Computed values

We ran hybrid DFT (HSE06) on the (311) PtDySb surface [#216] (terminated by half a plane of Pt over Dy, from the bulk band edges) (remark: 4f levels left out) and found that its surface ionization potential (IP) is 2.9 eV.
When Cu9Ni2Y3 [#71] is calculated with DFT (r2SCAN), the ρ × λ (worst axis) is 23.3 ×10⁻¹⁶ Ω m².
When Ti4AsSiN2 [#187] is calculated with hybrid DFT (HSE06), the bulk modulus B is 198 GPa.
We ran r2SCAN+U on Fr2KCeF6 [Fm-3m] and found that its E_above_hull is 0.0 meV atom⁻¹ and its density is 5.36 g/cm^3.
We ran DFT (r2SCAN) on SnNiSr [#129] and found that its absorptive part of the interband relative permittivity at 3 eV is 6.4 and its absorptive part of the interband relative permittivity at 5 eV is 5.4.
When InSe3 [P1] is calculated with r2SCAN+rVV10, the stiffness coefficient c11 is 49.4 GPa, the stiffness coefficient c12 is 11.4 GPa, the stiffness coefficient c13 is 4.2 GPa, the stiffness coefficient c22 is 37.8 GPa, the stiffness coefficient c23 is 3.2 GPa and the stiffness coefficient c33 is 59.0 GPa.
When KLa5C2Cl10 [P21/c] is calculated with r2SCAN+rVV10, the conduction-band effective mass along b is 12 m_e and the effective electron mass at 7° to the a direction is 33 m_e.
We ran DFT (r2SCAN) on PtSi [#140] and found that its ħω_max is 57 meV.
We ran r2SCAN+U on Ni2Rb2C6O15 [#167] (remark: the magnetic order is undecided) and found that its largest site-resolved magnetic moment is 1.74 μB, its magnetization is 0.00 T and its energy change from FM to the most stable non-FM ordering is 0.0 meV per magnetic atom.
When Ca vacancy in Ca6HfO8 [Fm-3m] (in the growth that favours it most) is calculated with r2SCAN with HSE06 band edges, the formation energy E_f of the defect with charge +1 for a Fermi level at the top of the valence band is 3.75 eV, the formation energy E_f of the defect with charge -1 for a Fermi level at the top of the valence band is 4.75 eV and the formation energy E_f of the defect with charge -2 for a Fermi level at the top of the valence band is 6.38 eV.
We ran DFT (r2SCAN) on InRuNb6 [#200] and found that its Tc (μ* = 0.10) is 5.5 K and its Tc (μ* = 0.16) is 2.5 K.
We ran LAK on GaLaMgCa [#216] and found that its ΔEf is -0.4 eV/atom.